orthorhombic Mg$_5$In$_4$Sn$_2$ (space group Pbam, orthorhombic) by r2SCAN → average QTAIM charge of Mg 1.46 e, average QTAIM charge of In -1.09 e, average QTAIM charge of Sn -1.47 e
orthorhombic Ti$_3$Pd$_4$In (space group Pmma, orthorhombic) by r2SCAN → average QTAIM charge of Ti 1.34 e, average QTAIM charge of Pd -1.09 e, average QTAIM charge of In 0.32 e